Mg2GeBr6 (space group P-31m, no. 162) / r²SCAN+rVV10 / conduction-band effective mass 0.82 m_0